Calculated properties

crystal, space group, functional, net moment [μB per formula unit]
CrCmS3, "Pnma, #62", r2SCAN, 0.00